Simulation summary

| Compound | Space group | Case | Theory | Remark | Result |
|---|---|---|---|---|---|
| PbNi3 | Pm-3m | - | PET-OMat-S (machine-learned potential) | - | lowest optical phonon at the zone centre (negative if imaginary) 105.9 cm⁻¹ |
| NbLu2KO6 | R3 | - | GGA-PBEsol | - | elastic constant C33 174.1 GPa; elastic constant C44 48.40 GPa; Poisson's ratio (Hill average) 0.311; longitudinal speed of sound in a polycrystal 5.310 km/s; transverse speed of sound in a polycrystal 2.782 km/s; elastic Debye temperature 385.5 K |
| ZrB2 contact to O-terminated diamond(110) | - | - | r2SCAN with HSE06 band edges | this method failed its lab check | electron barrier 2.99 eV; hole barrier 2.31 eV |
| CoGeIrO6 | P-31c | - | r2SCAN+U | - | electron density of states mass 2.6 m_e; effective density of conduction states at 300 K 1.1e+20 per cm³; distance to the next conduction band of its spin 0.00 eV; hole mass 2.5 m_e; hole density of states mass 2.9 m_e; effective density of valence states at 300 K 1.2e+20 per cm³ |
| C15H15F3N4O2 | P-1 | - | r2SCAN+rVV10 | - | electrons per atom (filled shells, C 2p) 2.6; band centre from the valence band top (filled shells, C 2p) -5.60 eV; electrons per atom (filled shells, H 1s) 0.6; band centre from the valence band top (filled shells, H 1s) -6.80 eV; electrons per atom (filled shells, O 2p) 4.7; band centre from the valence band top (filled shells, O 2p) -4.42 eV |
| LiI | P-3m1 | -0.5% uniaxial strain along [1-100] | rev-vdW-DF2 | - | lowest optical phonon at the zone centre (negative if imaginary) 47.85 cm⁻¹ |
| sodium cobalt phosphate | P2_1/c | - | r2SCAN+U | - | mean phonon frequency (Na) 193 cm-1; mean phonon frequency (Co) 210 cm-1; mean phonon frequency (P) 640 cm-1; mean phonon frequency (O) 503 cm-1 |
| BiY3Se2 | P-3m1 | - | r2SCAN+rVV10 | - | formation energy -1.7 eV per atom |